Calculated properties

Compound & Space group & Theory & Remark & Result \\
\hline
Sn$_2$InTlS$_4$ & C2/m, monoclinic & r2SCAN+rVV10 & - & unit cell volume 389.4 Å³; number of formula units Z 2 \\
Co$_2$YB$_2$C & I4/mmm, tetragonal & GGA-PBE & - & unit cell volume 128.9 Å³; number of atoms in the cell 12 \\
Ti2Zn3Si & Cmcm & r²SCAN & - & cell volume V 348.2 Å³; number of formula units Z 4 \\
FeNiCuS$_4$ & Imma, orthorhombic & r2SCAN+rVV10 & - & unit cell volume (Z = 4) 450.8 Å³ \\
La$_5$Na$_3$Sb$_6$ & R3, rhombohedral & r2SCAN+rVV10 & - & unit cell volume (hexagonal axes, 42 atoms) 1363 Å³ \\
double perovskite TaInCa$_2$O$_6$ & - & HSE & - & cell volume (20 atoms) 249.6 Å³; volume per atom 12.48 Å³ \\
AuGaClBr3 & P1 & PET-OMAD-S (machine-learned potential) & - & unit cell volume (Z = 1) 205.3 Å³; volume per atom 34.21 Å³ \\
InSb$_2$Se & P$\bar{1}$, triclinic & r²SCAN & - & unit cell volume (Z = 2) 277.8 Å³ \\
Cu$_2$Sb$_2$S$_5$ & C2/m, monoclinic & r2SCAN+D3(BJ)-ATM+SOC & - & conventional cell volume 391.1 Å³; number of formula units Z 2 \\
ZnPdRhCd & F$\bar{4}$3m, cubic & r2SCAN+rVV10 & - & volume of the conventional unit cell 238.4 Å³; number of formula units Z 4 \\
Ag2HgSnTeSe3 & Cm & r2SCAN+rVV10 & - & unit cell volume 461.6 Å³; number of formula units Z 2; volume per atom 28.85 Å³ \\
CuAg$_7$ & Fmmm, orthorhombic & GGA-PBEsol & - & unit cell volume (32 atoms) 513.6 Å³ \\
RuMgTlF$_6$ & Cm, monoclinic & r²SCAN & - & cell volume V 558.7 Å³; number of formula units Z 4 \\
InGeTe$_3$ & P$\bar{3}$1m, trigonal & BEEF-vdW & - & volume of the unit cell 347.9 Å³; number of atoms in the cell 10; volume per atom 34.79 Å³ \\
Ba3Hf3Al2O2 & P-4m2 & GGA-PBE & - & unit cell volume (10 atoms) 238.6 Å³ \\
InV$_6$Sb & Pm$\bar{3}$, cubic & r²SCAN & - & volume of the unit cell (8 atoms) 126.6 Å³; volume per atom 15.82 Å³ \\
NaRbTeCl$_6$ & P312, trigonal & PET-OMat-S (machine-learned potential) & - & unit cell volume 315.6 Å³; number of formula units Z 1 \\
SnAgPd$_2$ & P4/mmm, tetragonal & optPBE-vdW & doubtful: it relaxed to a cell whose proportions differ from the given one's by over 8% & unit cell volume (4 atoms) 70.32 Å³ \\
Al$_6$Ni$_2$W$_3$Nb & R3m, rhombohedral & PET-OMat-S (machine-learned potential) & - & volume of the conventional unit cell (hexagonal axes) 511.6 Å³; number of formula units Z 3 \\
Tl$_3$AsSe$_3$ & R3m, rhombohedral & PET-OMAD-S (machine-learned potential) & - & cell volume V (hexagonal axes, Z = 3) 583.6 Å³ \\
BaSrSn2Se6 & Imm2 & r²SCAN & - & unit cell volume 581.4 Å³; number of atoms in the cell 20 \\
MoGeSi & I4mm, tetragonal & rev-vdW-DF2 & - & volume of the conventional unit cell 87.73 Å³; number of formula units Z 2; volume per atom 14.62 Å³ \\
Hg$_2$GePbP$_4$ & I$\bar{4}$, tetragonal & MACE-MPA-0 (machine-learned potential) & - & unit cell volume (Z = 2) 407.3 Å³ \\
Sn4SSeTe2 & Cmmm & vdW-DF-cx & - & volume of the conventional unit cell 469.9 Å³; number of atoms in the cell 16 \\
cubic pyrochlore Nb$_2$Cd$_2$O$_7$ & - & r²SCAN & - & unit cell volume (Z = 8) 1121 Å³ \\
GaSi$_2$ & Imm2, orthorhombic & r²SCAN & - & cell volume 241.8 Å³; number of atoms in the cell 12 \\
Mn3FeCo4 & P4/mmm & r²SCAN & - & cell volume (Z = 1) 91.84 Å³; volume per atom 11.48 Å³ \\
NbLu$_3$O$_7$ & Cmcm, orthorhombic & MACE-MPA-0 (machine-learned potential) & - & unit-cell volume (44 atoms) 559.8 Å³; volume per atom 12.72 Å³ \\
Co6IrGe4 & P3m1 & HSE & doubtful & unit cell volume (Z = 1) 147.6 Å³ \\
CdNaAsO$_4$ & I$\bar{4}$, tetragonal & HSE & - & cell volume V (14 atoms) 236.3 Å³; volume per atom 16.88 Å³ \\
Ag$_3$Pt & Pmmm, orthorhombic & r²SCAN & - & unit cell volume (4 atoms) 66.56 Å³ \\
In2PBr & R3m & DFT-LDA & - & volume of the conventional unit cell (hexagonal axes, 12 atoms) 365.5 Å³ \\